{"formula": "TmZnIn", "sg": "P63/mmc, #194", "xc": "DFT (PBEsol)", "calculated energy band gap [eV]": 0.00}
{"formula": "Rb2CrBr4", "sg": "I4/mmm, #139", "xc": "hybrid DFT (HSE06)", "remark": "doubtful", "calculated energy band gap [eV]": 0.82}
{"formula": "Cs3NaBe2Cl8", "sg": "P-3m1, #164", "xc": "hybrid DFT (HSE06)", "calculated energy band gap [eV]": 6.88}
{"formula": "Ce2VO2Se2", "sg": "C2/m, #12", "xc": "hybrid DFT (HSE06)", "calculated energy band gap [eV]": 1.97}
{"formula": "Ba5AgZn4", "sg": "P4/mmm, #123", "xc": "DFT-LDA", "calculated energy band gap [eV]": 0.00}
{"formula": "Cu2HgSnS3Te", "sg": "Cm", "xc": "HISS", "remark": "doubtful", "calculated energy band gap [eV]": 1.12}
{"formula": "PtGeSe", "sg": "P213, #198", "xc": "DFT (r2SCAN)", "calculated energy band gap [eV]": 0.81}
{"formula": "PbInSeI", "sg": "R3m", "xc": "hybrid DFT (HSE06)", "calculated energy band gap [eV]": 0.75}
{"formula": "Cu6Pb", "sg": "R-3m, #166", "xc": "SG4", "calculated energy band gap [eV]": 0.00}
{"formula": "magnesium indium selenide (MgIn2Se4)", "sg": "I422, #97", "xc": "DFT (r2SCAN)", "calculated energy band gap [eV]": 0.46}
{"formula": "Fe2RhIr3", "sg": "Cmcm, #63", "xc": "hybrid DFT (HSE06)", "calculated energy band gap [eV]": 0.00}
{"formula": "triclinic thallium antimony sulfide", "xc": "r2SCAN0", "calculated energy band gap [eV]": 2.97, "measured": "band gap = 1.56 eV (300 K, indirect, reflectivity)"}